DFT results

* ZrCuSn in Pnma, (101) surface: r²SCAN (remark: on (101), with the saddle 0.54 eV below the gas) Ea(H₂(g) dissociative adsorption, r2SCAN) 0 eV
* BaSiN₂ in Cmce, (010) surface: r²SCAN (remark: on (010), with the saddle 0.07 eV below the gas) Ea(H₂(g) dissociative adsorption, r2SCAN) 0 eV
* Ta₅Sb₄ in I4/m, (110) surface: r²SCAN (remark: on (110), with the saddle 0.02 eV below the gas) Ea(H₂(g) dissociative adsorption, r2SCAN) 0 eV
* Al₂SnTe in I4̄2d, (110) surface: r²SCAN (remark: on (110), nearest to Al and Sn) Ea(H₂(g) dissociative adsorption, r2SCAN) 0.579 eV, adsorption energy ΔE_ads of H₂ dissociated into neighboring fragments, calculated with r2SCAN -0.69 eV, r2SCAN saddle-point energy for H₂ dissociation 0.58 eV